DFT results

formula & symmetry & theory & ΔH$_{f}$ [eV atom⁻¹] \\
\hline
cubic MgRuIrSb & F$\bar{4}$3m & DFT (r2SCAN) & -0.3 \\
Zr4InGeN2 & P-6m2 & DFT (r2SCAN) & -1.2 \\
orthorhombic CuTa$_{2}$O$_{6}$ & Imm2 & DFT (r2SCAN) & -2.5 \\
orthorhombic NaCuS$_{2}$ & Pnnm & DFT (r2SCAN) & -0.6 \\
CaNi2B2 & C2/c & DFT (r2SCAN) & -0.4 \\
rhombohedral Y$_{2}$Pd$_{6}$B & R$\bar{3}$m & DFT (r2SCAN) & -0.8 \\
monoclinic Sc$_{6}$BiSb$_{5}$ & C2/m & r2SCAN+rVV10 & -1.1 \\
orthorhombic GdAl & Pbcm & DFT (r2SCAN) & -0.4 \\
monoclinic Ca$_{4}$Mg$_{2}$As$_{2}$BiSb & Cm & DFT (r2SCAN) & -1.1 \\
tetragonal RhSn$_{2}$ & I4/mcm & revPBE & -0.4 \\
monoclinic MnAl$_{2}$VS$_{5}$ & Pm & DFT (r2SCAN) & -1.2 \\
Na2IrCuH6 & P-3m1 & DFT (r2SCAN) & -0.3 \\